Task: estimate the PET-MAD-S 1.6 (machine-learned potential) result for Be (No. 194).
Answer: unit cell volume 15.94 Å³, number of atoms in the cell 2 and volume per atom 7.969 Å³

Q: What does r2SCAN meta-GGA give for Mg3Zr2Ru (No. 123)?
A: The unit-cell volume (6 atoms) is 124.4 Å³.

Task: estimate the r2SCAN meta-GGA result for Li3CrPu3S8 (R-3m).
Answer: volume of the conventional unit cell (hexagonal axes, Z = 3) 963.0 Å³

Q: What does r2SCAN meta-GGA give for ZrSn3S7Se (No. 160)?
A: The cell volume V (hexagonal axes) is 873.0 Å³ and the number of formula units Z is 3.